Calculated properties

compound  space group  system  theory  remark  result
trigonal MgMnSbO$_{6}$  P$\bar{3}$1c  at 600 K  r2SCAN+U  -  size of cubic forces relative to harmonic forces in per cent for classical thermal motion 25; percent 4-phonon contribution to τ⁻¹ of heat-carrying phonons 5; coherence contribution to lattice thermal conductivity in percent 17
MgHg2S3  Cmc21  -  r2SCAN+rVV10 and r2SCAN  -  maximum thickness-shear electromechanical coupling coefficient k² 8.2 %; largest effective transverse piezoelectric coefficient of a clamped film 0.71 C m⁻²; maximum harvesting FOM (e$_{31}$,f)²/(ε_0ε_r) 3.9 GPa
monoclinic Y$_{2}$ZnTiO$_{6}$  P2$_{1}$/c  -  r2SCAN  -  conduction-band effective mass 2.10 m₀
scheelite-type hafnium silicate  -  holes  r2SCAN+SOC  -  S (600 K, doping 1e+18 cm⁻³) 808 uV/K; S (600 K, doping 1e+19 cm⁻³) 610 uV/K; S (600 K, doping 1e+20 cm⁻³) 412 uV/K; S (600 K, doping 1e+21 cm⁻³) 221 uV/K
orthorhombic Y$_{2}$MnNi$_{3}$Ge$_{4}$  C222  -  r2SCAN  -  VRH Poisson's ratio 0.277; longitudinal sound velocity v$_{l}$ (polycrystalline) 5.533 km/s; aggregate shear-wave velocity V$_{S}$ 3.072 km/s; Θ$_{D}$ (elastic) 404.8 K
orthorhombic V$_{3}$Cr$_{3}$B$_{4}$  Amm2  -  r2SCAN  -  average QTAIM charge of V 0.90 e; average QTAIM charge of Cr 0.61 e; average QTAIM charge of B -1.13 e
TaNi2Pt6  C2/m  -  r2SCAN  metallic, and in good metals electrons carry most of the heat  bulk/shear modulus ratio 2.80; longitudinal acoustic velocity 4.50 km/s; transverse sound velocity 2.21 km/s; average sound speed v$_{avg}$ 2.49 km/s; Debye characteristic temperature 304 K; minimum lattice thermal conductivity κ$_{min}$ 0.84 W/(m K)
rhombohedral BiSiSe$_{3}$  R$\bar{3}$  -  r2SCAN+SOC  The undoped crystal's own electrons and holes change the coefficient by 10 μV/K or more up to 10¹⁸ per cm³ at 600 K and up to 10¹⁹ at 900 K, and the second set's often at heavier doping and lower temperature too. Those values hang on the gap, and on giving electrons and holes the same relaxation time. r2SCAN usually makes a gap too narrow. HSE06 gives these bands a gap of 0.72 eV  undoped Seebeck coefficient at 300 K in the density-of-states scattering model -669 uV/K; undoped Seebeck coefficient at 600 K in the density-of-states scattering model -321 uV/K; undoped Seebeck coefficient at 900 K in the density-of-states scattering model -168 uV/K
orthorhombic LaIr$_{2}$Ga$_{3}$  Cmcm  -  r2SCAN  -  worst-axis resistivity scaling figure of merit ρ$_{0}$ × λ 20.7 ×10⁻¹⁶ Ω m²
monoclinic LaFeAl$_{11}$  C2/m  -  r2SCAN  -  principal component of the electric field gradient at the lanthanum site -3.40 ×10²¹ V/m²; asymmetry parameter of the electric field gradient at La 0.23; La quadrupolar coupling constant C$_{Q}$ (absolute value) 16.9 MHz; maximum lanthanum nuclear quadrupole resonance (NQR) frequency 3.61 MHz; principal component of the electric field gradient at the iron site 1.43 ×10²¹ V/m²; asymmetry parameter of the electric field gradient at Fe 0.33
triclinic Bi$_{4}$Ru$_{6}$O$_{19}$  P1  -  r2SCAN  -  effective hole mass at 16 degrees from the direction perpendicular to the a–c plane 5.2 m₀; m$_{h}$* at 14° from [1$\bar{1}$1] 8.6 m₀; m$_{h}$* at 10° from [10$\bar{1}$] 17 m₀
rhombohedral TlSmSe$_{2}$  R$\bar{3}$m  -  r2SCAN+rVV10 shifted to the HSE06 gap  -  real part of the refractive index at 589 nm with the electric field perpendicular to c 3.01; refractive index along the c axis at 589 nm 3.10